Computed values

According to r2SCAN meta-GGA, Li3Y3HfSe8 (R-3m) has a nearest neighbours (Hf–Se) of 2.70 Å, a nearest neighbours (Li–Se) of 2.81 Å and a nearest neighbours (Y–Se) of 2.84 Å.
At the r2SCAN meta-GGA level, Ta6LuKCl18 (No. 146) shows a nearest neighbours (Ta–Cl) of 2.45 Å, a nearest neighbours (Lu–Cl) of 2.58 Å and a nearest neighbours (K–Cl) of 3.46 Å.
At the r2SCAN meta-GGA level, IrMgSb (No. 216) shows a nearest neighbours (Ir–Sb) of 2.69 Å and a nearest neighbours (Mg–Ir) of 2.69 Å.
According to r2SCAN meta-GGA, OsK4O6 (No. 167) has a nearest neighbours (Os–O) of 1.86 Å and a nearest neighbours (K–O) of 2.61 Å.
According to r2SCAN+rVV10, cubic cesium calcium tribromide has a nearest neighbours (Ca–Br) of 2.83 Å and a nearest neighbours (Cs–Br) of 4.00 Å.
At the r2SCAN meta-GGA level, Au2Pd (No. 12) shows a nearest neighbours (Pd–Au) of 2.82 Å and a nearest neighbours (Au–Au) of 2.84 Å.
According to r2SCAN meta-GGA, PaNdBa2O6 (No. 225) has a nearest neighbours (Pa–O) of 2.17 Å, a nearest neighbours (Nd–O) of 2.32 Å and a nearest neighbours (Ba–O) of 3.18 Å.
At the r2SCAN meta-GGA level, ZnCu5Zr6 (No. 71) shows a nearest neighbours (Zr–Cu) of 2.79 Å and a nearest neighbours (Zr–Zn) of 2.85 Å.
At the r2SCAN meta-GGA level, Sr7Au3 (P63mc) shows a nearest neighbours (Sr–Au) of 3.16 Å.
At the r2SCAN+rVV10 level, Ba5SbP2 (No. 140) shows a nearest neighbours (Ba–P) of 3.14 Å and a nearest neighbours (Ba–Sb) of 3.81 Å.
At the r2SCAN meta-GGA level, AlCuNiTi (No. 216) shows a nearest neighbours (Ni–Al) of 2.56 Å, a nearest neighbours (Ti–Cu) of 2.56 Å and a nearest neighbours (Ti–Ni) of 2.56 Å.
According to r2SCAN meta-GGA, Co2CaB2N (No. 139) has a nearest neighbours (B–N) of 1.44 Å, a nearest neighbours (Co–B) of 2.09 Å and a nearest neighbours (Ca–N) of 2.44 Å.
According to r2SCAN meta-GGA, AlTbTeO6 (No. 149) has a nearest neighbours (Al–O) of 1.91 Å, a nearest neighbours (Te–O) of 1.92 Å and a nearest neighbours (Tb–O) of 2.32 Å.
According to r2SCAN+rVV10, HgCd3Se4 (P-43m) has a nearest neighbours (Cd–Se) of 2.64 Å and a nearest neighbours (Hg–Se) of 2.66 Å.
According to r2SCAN+rVV10, CdYRbCl6 (No. 163) has a nearest neighbours (Cd–Cl) of 2.63 Å, a nearest neighbours (Y–Cl) of 2.64 Å and a nearest neighbours (Rb–Cl) of 3.24 Å.
At the r2SCAN meta-GGA level, AlGa2Zr2 (No. 127) shows a nearest neighbours (Ga–Ga) of 2.43 Å, a nearest neighbours (Ga–Al) of 2.64 Å and a nearest neighbours (Zr–Ga) of 2.75 Å.
At the r2SCAN meta-GGA level, Zn9PdIr2 (No. 123) shows a nearest neighbours (Zn–Zn) of 2.65 Å, a nearest neighbours (Ir–Zn) of 2.66 Å and a nearest neighbours (Pd–Zn) of 2.68 Å.
At the r2SCAN meta-GGA level, Al2RhCoFe2Ti2 (No. 115) shows a nearest neighbours (Ti–Co) of 2.51 Å, a nearest neighbours (Ti–Fe) of 2.51 Å, a nearest neighbours (Fe–Al) of 2.52 Å and a nearest neighbours (Rh–Al) of 2.54 Å.
According to r2SCAN meta-GGA, K3La(BO3)2 (Pnnm) has a nearest neighbours (B–O) of 1.38 Å, a nearest neighbours (La–O) of 2.39 Å and a nearest neighbours (K–O) of 2.74 Å.
At the r2SCAN+rVV10 level, Fr2USe3 (Cmcm) shows a nearest neighbours (U–Se) of 2.65 Å and a nearest neighbours (Fr–Se) of 3.67 Å.
According to r2SCAN meta-GGA, BiYBa2O6 (No. 12) has a nearest neighbours (Bi–O) of 2.10 Å, a nearest neighbours (Y–O) of 2.23 Å and a nearest neighbours (Ba–O) of 2.75 Å.
At the r2SCAN meta-GGA level, Pt2Sr6N (No. 14) shows a nearest neighbours (Sr–N) of 2.55 Å and a nearest neighbours (Sr–Pt) of 3.04 Å.
At the r2SCAN meta-GGA level, CoTi10As5 (No. 97) shows a nearest neighbours (Co–As) of 2.52 Å, a nearest neighbours (Ti–Ti) of 2.52 Å, a nearest neighbours (Ti–As) of 2.58 Å and a nearest neighbours (Ti–Co) of 2.59 Å.
At the r2SCAN+rVV10 level, Eu3AsBr3 (Pm-3m) shows a nearest neighbours (Eu–As) of 3.04 Å and a nearest neighbours (Eu–Br) of 3.04 Å.
According to r2SCAN+rVV10, tungsten dioxydifluoride (No. 26) has a nearest neighbours (W–O) of 1.75 Å and a nearest neighbours (W–F) of 1.85 Å.
According to r2SCAN meta-GGA, Zn3YCs2F12 (No. 166) has a nearest neighbours (Zn–F) of 1.94 Å, a nearest neighbours (Y–F) of 2.18 Å and a nearest neighbours (Cs–F) of 3.23 Å.
According to r2SCAN meta-GGA, InBaO3 (No. 221) has a nearest neighbours (In–O) of 2.12 Å and a nearest neighbours (Ba–O) of 2.99 Å.
At the r2SCAN meta-GGA level, Sn6PtNi2 (No. 162) shows a nearest neighbours (Ni–Sn) of 2.55 Å and a nearest neighbours (Pt–Sn) of 2.69 Å.
At the r2SCAN meta-GGA level, Sn5Ru3Sm2 (No. 217) shows a nearest neighbours (Ru–Sn) of 2.71 Å and a nearest neighbours (Sm–Sn) of 3.03 Å.
At the r2SCAN meta-GGA level, TaMg2Na3O6 (No. 12) shows a nearest neighbours (Ta–O) of 2.00 Å, a nearest neighbours (Mg–O) of 2.12 Å and a nearest neighbours (Na–O) of 2.35 Å.
At the r2SCAN+rVV10 level, diindium trisulfide (No. 9) shows a nearest neighbours (In–S) of 2.40 Å.
According to r2SCAN meta-GGA, KSn2P3O12 (No. 167) has a nearest neighbours (P–O) of 1.53 Å, a nearest neighbours (Sn–O) of 2.02 Å and a nearest neighbours (K–O) of 2.77 Å.